Simulation summary

Task: estimate the r2SCAN result for Li4SiSe4 (I-42m, #121).
Answer: total magnetic moment per atom 0.00 μB per atom

Q: What does PBE give for K2CuBi (Cmcm, #63)?
A: The total magnetic moment per atom is 0.00 μB per atom.

Task: estimate the PBE result for cesium zirconium chloride (Cs2ZrCl6) (Fm-3m, #225).
Answer: total magnetic moment per atom 0.00 μB per atom

Q: What does PBE give for MgSc2O4 (R3m, #160)?
A: The total magnetic moment per atom is 0.00 μB per atom.

Q: What does r2SCAN give for YMn4Au3 (P4/nmm)?
A: The total magnetic moment per atom is 0.01 μB per atom.

Task: estimate the r2SCAN+rVV10 result for Bi3O2SBr3 (P4mm, #99).
Answer: total magnetic moment per atom 0.00 μB per atom

Task: estimate the r2SCAN result for Li4SnS3 (Pmmn, #59).
Answer: total magnetic moment per atom 0.00 μB per atom

Q: What does r2SCAN+rVV10 give for Ra4Sb2O (I4mm)?
A: The total magnetic moment per atom is 0.00 μB per atom.

Q: What does r2SCAN+D4 give for Pt2TeIBr (Imm2, #44)?
A: The total magnetic moment per atom is 0.00 μB per atom.

Q: What does r2SCAN+rVV10 give for Li2PbF6 (R-3)?
A: The total magnetic moment per atom is 0.00 μB per atom.

Task: estimate the r2SCAN+rVV10 result for Na2ZnSe2 (Ibam, #72).
Answer: total magnetic moment per atom 0.00 μB per atom

Q: What does PBE give for Ta6AlGe (C2, #5)?
A: The total magnetic moment per atom is 0.00 μB per atom.